First-principles data

Ti3Os4Ge (Im-3m); DFT-PBEsol; shear modulus 138 GPa; Young's modulus 353 GPa
Lu3Th (P63/mmc); DFT-r2SCAN; shear modulus 30 GPa; Young's modulus 74 GPa
VMo15 (Cmmm); DFT-r2SCAN; shear modulus 123 GPa; Young's modulus 319 GPa; Poisson ratio 0.30; density 9.99 g/cm³; hydrostatic bulk modulus 269 GPa; universal anisotropy index 0.27
Ba2Pd6SiAs (R-3m); DFT-r2SCAN; shear modulus 24.9 GPa; Young's modulus 68.5 GPa; Poisson ratio 0.38; density 7.91 g/cm³; hydrostatic bulk modulus 93.9 GPa; universal anisotropy index 1.3
Tm3CrO6 (R-3); DFT-r2SCAN; shear modulus 74 GPa; Young's modulus 195 GPa